Compound, Symmetry, Method, E_hull [meV per atom], Cohesion energy [eV atom⁻¹], ρ [g/cm3]
orthorhombic Ba3Zn2(BO3)3F, "Pnma, #62", DFT (r2SCAN), 10, 5.77, 4.86